Ba5Mg4Zn in P4/mmm / r2SCAN / maximum ρλ over the transport axes: 24.2 ×10⁻¹⁶ Ω m²
Ra2CrUO6 in Fm-3m / HSE06 / largest sphere-integrated Cr moment magnitude: 2.52 μ_B / largest sphere-integrated U moment magnitude: 0.87 μ_B
GeRu2O6 in Pbcn, No. 60 / r2SCAN / net magnetic moment μ: 0.00 μB/atom
Sr(AsF6)F in P-1, No. 2 / r2SCAN / modulus of rigidity: 13.0 GPa / Young modulus: 34.5 GPa / Poisson coefficient: 0.33 / volumetric mass density: 3.94 g/cm^3 / hydrostatic bulk modulus: 30.4 GPa / universal anisotropy: 5.5
BaGaAl in P4/nmm, No. 129 / r2SCAN / plasma energy: 2.60 eV / r.m.s. Fermi speed: 6.79 ×10⁵ m/s / resistivity–mean free path product (ρλ): 52.1 ×10⁻¹⁶ Ω m² / lowest free-carrier plasma energy: 0.97 eV / largest principal plasma frequency: 3.11 eV / electrical resistivity times electron mean free path (ρ·λ) for transport along the best axis: 37.4 ×10⁻¹⁶ Ω m²
MgMnTi2O6 in R3, No. 146 / Boltzmann equation in r²SCAN (remark: without scattering by spins) / anisotropy factor κ_lat(max)/κ_lat(min) at room temperature from the BTE with the r2SCAN meta-GGA: 1.14 / smallest eigenvalue of the κ_L tensor at room temperature (r2SCAN-BTE): 7.53 W m-1 K-1 / r2SCAN BTE lattice thermal conductivity at room temperature, averaged over x, y and z: 8.25 W m-1 K-1 / r2SCAN orientationally averaged lattice thermal conductivity κ_lat for 50 nm grains at room temperature: 4.3 W m-1 K-1
barium arsenate (Ba3(AsO4)2) in R-3m, No. 166, Gd incorporated on the Ba sublattice (Gd(Ba)), site 3a at 0 0 0 / r²SCAN with HSE06 band edges (remark: 4f levels left out) / (+1/-1) CTL below the CBM: 2.01 eV
PdAuO2 in C2/m, No. 12 / r2SCAN / N_4d(E_F) of Pd in states/(eV·Pd atom): 0.14 / N_5d(E_F) of Au in states/(eV·Au atom): 0.086 / N_2p(E_F) of O in states/(eV·O atom): 0.058
CsNa2TiBr6 in P1, No. 1 / HSE06 / largest sphere-integrated Ti moment magnitude: 0.88 μ_B
LiGaBr4 in P21/c / r²SCAN+rVV10 / ΔE_hull: 0.0 meV per atom / cohesive energy (E_coh): 2.99 eV per atom / volumetric mass density: 3.93 g/cm^3
junction between Si0.375Ge0.625 and Si0.84375Ge0.15625 (substrate: Si0.5Ge0.5(110)) / HSE06 + SOC / conduction band discontinuity ΔE_c (positive if higher in the second layer): -0.262 eV / valence band discontinuity ΔE_v (positive if higher in the first layer): 0.345 eV / calculated energy gap of the first layer: 0.902 eV / calculated energy gap of the second layer: 0.984 eV
PtSn2Bi2Se2 in C2/m, No. 12 / r²SCAN+rVV10 / avg. Bader vol. (Pt): 24.8 Å3 / avg. Bader vol. (Sn): 24.3 Å3 / avg. Bader vol. (Bi): 27.3 Å3 / avg. Bader vol. (Se): 30.5 Å3
ScF3 (110)/InI (001) / r²SCAN+rVV10 / W_sep: 0.41 J/m² / shortest interatomic distance across the interface: 2.35 angstrom / interface dipole: 1.69 eV
KInBr3 in P-3, No. 147, conduction electrons / HSE06 + SOC / Seebeck coefficient at room temperature and a carrier concentration of 1e+18 cm⁻³: -471 μV K⁻¹ / Seebeck coefficient at room temperature and a carrier concentration of 1e+19 cm⁻³: -277 μV K⁻¹ / Seebeck coefficient at room temperature and a carrier concentration of 1e+20 cm⁻³: -111 μV K⁻¹
ScZrFeCo in P4mm, No. 99 / r2SCAN / maximum ρλ over the transport axes: 26.9 ×10⁻¹⁶ Ω m² / transport spin polarisation: 8 %
ordered ScSe0.5Te0.5 in R-3m, No. 166 / PBEsol / lowest optical phonon frequency at Γ (imaginary shown as negative): 122.8 cm^-1